Simulation summary

Cs1 Mn1 N2 in Cmce, No. 64 by DFT (r2SCAN) => EFG Vzz (Cs) 3.78 ×10²¹ V/m², Cs quadrupolar asymmetry parameter ηQ 0.27, Cs quadrupolar coupling magnitude 0.314 MHz, highest NQR transition frequency for Cs 0.067 MHz, EFG Vzz (Mn) -2.56 ×10²¹ V/m², Mn quadrupolar asymmetry parameter ηQ 0.38
As2 Bi1 Ca4 in I4̄2d, No. 122 by r²SCAN+rVV10 => EFG Vzz (Ca) -1.08 ×10²¹ V/m², Ca quadrupolar asymmetry parameter ηQ 0.86, Ca quadrupolar coupling magnitude 1.06 MHz, highest NQR transition frequency for Ca 0.209 MHz, EFG Vzz (Bi) 14.6 ×10²¹ V/m², Bi quadrupolar asymmetry parameter ηQ 0.00
La2Pd2Au in P4/mbm by DFT (r2SCAN) => EFG Vzz (La) -3.81 ×10²¹ V/m², La quadrupolar coupling magnitude 19.0 MHz, highest NQR transition frequency for La 4.05 MHz, EFG Vzz (Pd) 11.4 ×10²¹ V/m², Pd quadrupolar asymmetry parameter ηQ 0.43
Co2 In5 La1 in Immm, No. 71 by DFT (r2SCAN) => EFG Vzz (La) 10.5 ×10²¹ V/m², La quadrupolar asymmetry parameter ηQ 0.03, La quadrupolar coupling magnitude 52.4 MHz, highest NQR transition frequency for La 11.2 MHz, EFG Vzz (Co) -0.53 ×10²¹ V/m², Co quadrupolar asymmetry parameter ηQ 0.57
Al1 F6 Rh1 in R3̄, No. 148 by DFT (r2SCAN) => EFG Vzz (Al) -0.172 ×10²¹ V/m², Al quadrupolar asymmetry parameter ηQ 0.00, Al quadrupolar coupling magnitude 0.610 MHz, highest NQR transition frequency for Al 0.183 MHz, EFG Vzz (Rh) 0.035 ×10²¹ V/m², Rh quadrupolar asymmetry parameter ηQ 0.00
Cu3 Y4 Zn1 in Pmmm, No. 47 by DFT (r2SCAN) => EFG Vzz (Zn) 0.28 ×10²¹ V/m², Zn quadrupolar asymmetry parameter ηQ 0.00, Zn quadrupolar coupling magnitude 0.817 MHz, highest NQR transition frequency for Zn 0.245 MHz
ZrAu4Ga2 in R-3m by DFT (r2SCAN) => EFG Vzz (Zr) -3.19 ×10²¹ V/m², Zr quadrupolar asymmetry parameter ηQ 0.00, Zr quadrupolar coupling magnitude 13.6 MHz, highest NQR transition frequency for Zr 4.07 MHz, EFG Vzz (Ga) 2.66 ×10²¹ V/m², Ga quadrupolar asymmetry parameter ηQ 0.00
Hf3MnIr2 in P4/mmm by DFT (r2SCAN) => EFG Vzz (Mn) 2.00 ×10²¹ V/m², Mn quadrupolar asymmetry parameter ηQ 0.00, Mn quadrupolar coupling magnitude 16.0 MHz, highest NQR transition frequency for Mn 4.79 MHz
RbKSn2Bi2 in P3m1 by r²SCAN+rVV10 => EFG Vzz (Rb) -2.47 ×10²¹ V/m², Rb quadrupolar asymmetry parameter ηQ 0.00, Rb quadrupolar coupling magnitude 7.96 MHz, highest NQR transition frequency for Rb 3.98 MHz, EFG Vzz (K) -0.52 ×10²¹ V/m², K quadrupolar asymmetry parameter ηQ 0.00
Ba5 Ca2 O15 Ta3 in I4/m, No. 87 by DFT (r2SCAN) => EFG Vzz (Ca) 1.43 ×10²¹ V/m², Ca quadrupolar asymmetry parameter ηQ 0.30, Ca quadrupolar coupling magnitude 1.41 MHz, highest NQR transition frequency for Ca 0.299 MHz
Pd6Cu2Au in Fmmm by DFT (r2SCAN) => EFG Vzz (Cu) -0.68 ×10²¹ V/m², Cu quadrupolar asymmetry parameter ηQ 0.47, Cu quadrupolar coupling magnitude 3.63 MHz, highest NQR transition frequency for Cu 1.88 MHz
BaFe(PO4)2 in C2/m by r²SCAN+U => EFG Vzz (Ba) -13.8 ×10²¹ V/m², Ba quadrupolar asymmetry parameter ηQ 0.26, Ba quadrupolar coupling magnitude 78.8 MHz, highest NQR transition frequency for Ba 39.8 MHz, EFG Vzz (Fe) -3.09 ×10²¹ V/m², Fe quadrupolar asymmetry parameter ηQ 0.10
Li4La3Ge4 in Immm by DFT (r2SCAN) => EFG Vzz (Li) 0.04 ×10²¹ V/m², Li quadrupolar asymmetry parameter ηQ 0.68, Li quadrupolar coupling magnitude 0.041 MHz, highest NQR transition frequency for Li 0.022 MHz
VMoZn4 in F-43m by DFT (r2SCAN) => EFG Vzz (V) 0.00 ×10²¹ V/m², EFG Vzz (Mo) 0.00 ×10²¹ V/m², EFG Vzz (Zn) 2.15 ×10²¹ V/m², Zn quadrupolar asymmetry parameter ηQ 0.00, Zn quadrupolar coupling magnitude 6.33 MHz, highest NQR transition frequency for Zn 1.90 MHz
CsCoIO6 in P312 by DFT (r2SCAN) => EFG Vzz (O) -13.1 ×10²¹ V/m², O quadrupolar asymmetry parameter ηQ 0.91, O quadrupolar coupling magnitude 8.09 MHz, highest NQR transition frequency for O 2.17 MHz
Ca5ScMg6 in Immm by DFT (r2SCAN) => EFG Vzz (Sc) 0.53 ×10²¹ V/m², Sc quadrupolar asymmetry parameter ηQ 0.84, Sc quadrupolar coupling magnitude 2.84 MHz, highest NQR transition frequency for Sc 0.563 MHz
SnV6O12 in R-3 by r²SCAN+U => EFG Vzz (Sn) 8.76 ×10²¹ V/m², Sn quadrupolar asymmetry parameter ηQ 0.00, EFG Vzz (V) -5.58 ×10²¹ V/m², V quadrupolar asymmetry parameter ηQ 0.21, V quadrupolar coupling magnitude 7.02 MHz, highest NQR transition frequency for V 1.50 MHz
Ga1 In1 Ir1 Sr1 in R3m, No. 160 by DFT (r2SCAN) => EFG Vzz (Sr) -5.56 ×10²¹ V/m², Sr quadrupolar asymmetry parameter ηQ 0.00, Sr quadrupolar coupling magnitude 41.0 MHz, highest NQR transition frequency for Sr 6.83 MHz, EFG Vzz (In) 5.86 ×10²¹ V/m², In quadrupolar asymmetry parameter ηQ 0.00
La3 Pt2 Si4 Zn2 in Immm, No. 71 by DFT (r2SCAN) => EFG Vzz (Zn) -3.77 ×10²¹ V/m², Zn quadrupolar asymmetry parameter ηQ 0.02, Zn quadrupolar coupling magnitude 11.1 MHz, highest NQR transition frequency for Zn 3.33 MHz
F5 Li1 Zn2 in Cmcm, No. 63 by DFT (r2SCAN) => EFG Vzz (Li) 0.062 ×10²¹ V/m², Li quadrupolar asymmetry parameter ηQ 0.45, Li quadrupolar coupling magnitude 0.059 MHz, highest NQR transition frequency for Li 0.031 MHz, EFG Vzz (Zn) -1.53 ×10²¹ V/m², Zn quadrupolar asymmetry parameter ηQ 0.59
CaLaCu2 in Amm2 by DFT (r2SCAN) => EFG Vzz (Ca) -0.81 ×10²¹ V/m², Ca quadrupolar asymmetry parameter ηQ 0.54, Ca quadrupolar coupling magnitude 0.803 MHz, highest NQR transition frequency for Ca 0.167 MHz, EFG Vzz (La) 4.16 ×10²¹ V/m², La quadrupolar asymmetry parameter ηQ 0.67
Nb7 Zr1 in R3̄m, No. 166 by DFT (r2SCAN) => EFG Vzz (Zr) 3.03 ×10²¹ V/m², Zr quadrupolar asymmetry parameter ηQ 0.00, Zr quadrupolar coupling magnitude 12.9 MHz, highest NQR transition frequency for Zr 3.87 MHz
Ni2IrZn6 in P-3m1 by DFT (r2SCAN) => EFG Vzz (Ni) 0.49 ×10²¹ V/m², Ni quadrupolar asymmetry parameter ηQ 0.00, Ni quadrupolar coupling magnitude 1.92 MHz, highest NQR transition frequency for Ni 0.959 MHz
Al1 Mo1 W3 in C2/m, No. 12 by DFT (r2SCAN) => EFG Vzz (Mo) -4.38 ×10²¹ V/m², Mo quadrupolar asymmetry parameter ηQ 1, Mo quadrupolar coupling magnitude 2.33 MHz, highest NQR transition frequency for Mo 0.617 MHz, EFG Vzz (Al) 0.72 ×10²¹ V/m², Al quadrupolar asymmetry parameter ηQ 0.20
CuPtCrO6 in C2/c by r²SCAN+U => EFG Vzz (Cu) -14.9 ×10²¹ V/m², Cu quadrupolar asymmetry parameter ηQ 0.37, Cu quadrupolar coupling magnitude 79.2 MHz, highest NQR transition frequency for Cu 40.5 MHz, EFG Vzz (Cr) 3.41 ×10²¹ V/m², Cr quadrupolar asymmetry parameter ηQ 0.36
Pd8As2Te in C2/m by DFT (r2SCAN) => EFG Vzz (As) -3.49 ×10²¹ V/m², As quadrupolar asymmetry parameter ηQ 0.83, As quadrupolar coupling magnitude 26.3 MHz, highest NQR transition frequency for As 14.6 MHz, EFG Vzz (Te) 5.62 ×10²¹ V/m², Te quadrupolar asymmetry parameter ηQ 0.51
Pd3 Y1 Zn9 in C2/m, No. 12 by DFT (r2SCAN) => EFG Vzz (Y) 3.87 ×10²¹ V/m², Y quadrupolar asymmetry parameter ηQ 0.62
Cr2 Na1 O8 Rh1 in C2/m, No. 12 by DFT (r2SCAN) => EFG Vzz (Na) -0.77 ×10²¹ V/m², Na quadrupolar asymmetry parameter ηQ 0.78, Na quadrupolar coupling magnitude 1.93 MHz, highest NQR transition frequency for Na 1.06 MHz, EFG Vzz (Cr) 2.24 ×10²¹ V/m², Cr quadrupolar asymmetry parameter ηQ 0.51
Ag1 Ba6 P2 in P3̄1m, No. 162 by r²SCAN+rVV10 => EFG Vzz (Ba) 13.5 ×10²¹ V/m², Ba quadrupolar coupling magnitude 76.9 MHz, highest NQR transition frequency for Ba 39.9 MHz
Hf1 Ni2 Ti2 in P4/mbm, No. 127 by DFT (r2SCAN) => EFG Vzz (Hf) 24.6 ×10²¹ V/m², Hf quadrupolar asymmetry parameter ηQ 0.00, Hf quadrupolar coupling magnitude 2008 MHz, highest NQR transition frequency for Hf 430 MHz, EFG Vzz (Ti) -2.06 ×10²¹ V/m², Ti quadrupolar asymmetry parameter ηQ 0.73
SrTe2F11 in Ibam by DFT (r2SCAN) => EFG Vzz (Sr) 3.65 ×10²¹ V/m², Sr quadrupolar asymmetry parameter ηQ 0.54, Sr quadrupolar coupling magnitude 26.9 MHz, highest NQR transition frequency for Sr 4.37 MHz, EFG Vzz (Te) -27.0 ×10²¹ V/m², Te quadrupolar asymmetry parameter ηQ 0.06
Am1 Bi2 Br1 O4 in P4/mmm, No. 123 by DFT (r2SCAN) => EFG Vzz (Bi) -21.9 ×10²¹ V/m², Bi quadrupolar asymmetry parameter ηQ 0.00, Bi quadrupolar coupling magnitude 223 MHz, highest NQR transition frequency for Bi 37.2 MHz, EFG Vzz (O) 6.76 ×10²¹ V/m², O quadrupolar asymmetry parameter ηQ 0.86